Simulation summary

Within DFT-r2SCAN, CoPt15Se16 in Fmmm is found to have a unit cell volume of 2753 Å³, a number of atoms in the cell of 128 and a volume per atom of 21.51 Å³. Zr2V2C3N in R-3m was studied in DFT-PBEsol, where its unit cell volume (hexagonal axes, 24 atoms) equals 251.6 Å³.